Calculated properties

La3FeBr3 [#11]
functional: r2SCAN+rVV10
magnetic moment: 0.00 μB/formula unit

PbAl2O4 [P63]
functional: GGA-PBE
magnetic moment: 0.00 μB/formula unit

RbBeVS4 [#82]
functional: r2SCAN+rVV10
magnetic moment: 0.00 μB/formula unit

Pt4Ge3 [#220]
functional: r²SCAN
magnetic moment: 0.00 μB/formula unit

MnFe3PtNi3 [Cm]
functional: GGA-PBEsol
remark: not the ground state
magnetic moment: 11.81 μB/formula unit

RbPd2HgTl [#119]
functional: r²SCAN
magnetic moment: 0.00 μB/formula unit

CoZr15O32 [#1]
functional: r²SCAN
magnetic moment: 0.00 μB/formula unit

LaFe2Ge2 [#139]
functional: r²SCAN
magnetic moment: 5.43 μB/formula unit

Cr4Sb3AsO16 [#71]
functional: r2SCAN+U
magnetic moment: 0.00 μB/formula unit

BeO [#43]
functional: r²SCAN
magnetic moment: 0.00 μB/formula unit

CrSi2N4 [#194]
functional: r²SCAN
magnetic moment: 0.00 μB/formula unit

κ-Na2Si2O5
functional: r²SCAN
magnetic moment: 0.00 μB/formula unit